First-principles data

With r²SCAN, we obtain for CoNi4Cu11 (space group #123) a unit cell volume (16 atoms) of 178.2 Å³ and a volume per atom of 11.14 Å³.